trigonal BaCN2 in P3_121, #152
functional: r2SCAN
electrons per atom (filled shells, Ba 5p): 6.0
band centre from the valence band top (filled shells, Ba 5p): -11.60 eV
electrons per atom (filled shells, C 2p): 2.0
band centre from the valence band top (filled shells, C 2p): -4.39 eV
electrons per atom (filled shells, N 2p): 4.1
band centre from the valence band top (filled shells, N 2p): -2.60 eV

trigonal RaPtTeO6 in P312, #149
functional: r2SCAN
mean Bader charge (Ra): 1.75 e
mean Bader charge (Pt): 1.63 e
mean Bader charge (Te): 3.32 e
mean Bader charge (O): -1.12 e